Simulation summary

Sc2AlBiO6 (space group R3); PET-MAD-S 1.6 (machine-learned potential); volume of the unit cell (hexagonal axes): 346.3 Å³; number of formula units Z: 3
BaNiGe (space group Pnma); GGA-PBE; volume of the unit cell (Z = 4): 306.7 Å³; volume per atom: 25.56 Å³
Mn3AuN (space group Pm-3m); r²SCAN; volume of the unit cell: 64.80 Å³; number of formula units Z: 1
Ti2NiSi2 (space group P4/mbm); TM; volume of the unit cell: 136.2 Å³; number of formula units Z: 2; volume per atom: 13.62 Å³
K3ScCo2O6 (space group Pnnm); PBE+U; volume of the unit cell (Z = 2): 416.6 Å³; volume per atom: 17.36 Å³
Heusler LiPd2Ge (space group Fm-3m); PET-MAD-S 1.6 (machine-learned potential); volume of the unit cell: 219.0 Å³; number of atoms in the cell: 16
Mn2HfAl (space group Fm-3m); r²SCAN; volume of the unit cell (16 atoms): 248.5 Å³
ThZnSe3 (space group Cmcm); SevenNet-l3i5 (machine-learned potential); volume of the unit cell (20 atoms): 483.7 Å³